Calculations on Al7P2BiSb4 (space group R3m) with PBEsol yield a volume of 27.0 A^3/atom.
Calculations on K2Zn2(SO4)3 (space group P213) with r2SCAN yield a volume of 12.8 A^3/atom.
With PBEsol, we obtain for Al3P2As (space group P3m1) a volume of 21.2 A^3/atom.
With r2SCAN+SOC, we obtain for Ti2Ta4C3 (space group P31m) a volume of 13.5 A^3/atom.
Calculations on Cd4STe3 (space group I-42m) with PBEsol yield a volume of 31.5 A^3/atom.
With r2SCAN+rVV10, we obtain for Sc2MgTe4 (space group R-3m) a volume of 29.0 A^3/atom.
Calculations on 1T-HfSe2 (space group P-3m1) with optB88-vdW yield a volume of 25.7 A^3/atom.
With MACE-MPA-0 (machine-learned potential), we obtain for BiY6O12 (space group R-3) (-1.6% uniaxial strain along [0001]) a volume of 14.3 A^3/atom.
Calculations on SrCaNi2Sn2Ge4 (space group Amm2) (1 + 1 superlattice) with r2SCAN yield a volume of 20.5 A^3/atom.
With r2SCAN+rVV10, we obtain for AuCu2CsS2 (space group C2/m) a volume of 26.7 A^3/atom.
With r2SCAN, we obtain for TaAcSr2N4 (space group Pmn21) a volume of 20.2 A^3/atom.
Calculations on SrLa2YIr (space group P4/mmm) with r2SCAN yield a volume of 37.1 A^3/atom.